{"formula": "VMnP", "sg": "Pnma", "case": "transition: Néel", "xc": "PBE force theorem, Monte Carlo", "AFM transition temperature T_N from force-theorem Jij [K]": 457}